Formula & Space group & System & expt. & Theory & Remark & Result \\
\hline
InSbS & P21/m & - & - & vdW-DF2 & - & conduction-band effective mass 0.16 m_0 \\
C₁₃H₁₄N₂O₄ & P2₁ & - & - & r²SCAN+rVV10 & - & electron mass in a direction 5° away from the perpendicular to the b–c plane 4.3 m_0; effective electron mass in the b direction 14 m_0; me* (5° from [001]) 30 m_0 \\
wurtzite BP & - & - & BP (sphalerite): band gap = 2.1 eV (298 K, approximate) & DD-RSH-CAM & - & calculated E_gap 1.75 eV \\
C15 ZrCo₂ & Fd3̄m & - & - & r2SCAN & - & Co–Co nearest-neighbor distance 2.46 Å; Zr–Co nearest-neighbor distance 2.88 Å \\
Ba₂LaNbO₆ & C2/m & gap: HSE06, wavelength: 193, period: 100, width: 30, height: 150 & - & r²SCAN with the gap of HSE06, with independent particles & - & real part of the film's complex refractive index at 193 nm 2.18; extinction coefficient k of the film at 193 nm 1.27 \\
Mg₂S₃O & P2₁ & - & - & r2SCAN & - & εs 11.8 \\
NiAu₃Zn₆ & P2₁/m & - & - & r2SCAN & - & average QTAIM charge of Ni -0.18 e; average QTAIM charge of Au -0.72 e; average QTAIM charge of Zn 0.39 e \\
In₂BPSb₂ & I4̄m2 & - & - & PBEsol & - & mean atomic volume 25.5 Å³ per atom \\
CoPS3 & C2/m & - & - & AM05 & it relaxed far from the starting structure & net spin moment 0.00 Bohr magnetons per atom \\
Ba₃InCl₃F₆ & P6₃/m & - & - & r2SCAN & - & enthalpy of formation -3.41 eV per atom \\
ordered AlSb₀.₂₅As₀.₇₅ & P4̄3m & Mn replacing Al & - & HSE06 & - & (0/-) thermodynamic transition level above the valence band edge 0.44 eV; (0/-) thermodynamic transition level below the conduction band edge 0.92 eV \\
Tl3RhO6 & R-3 & - & - & r2SCAN & - & enthalpy of formation -0.86 eV per atom \\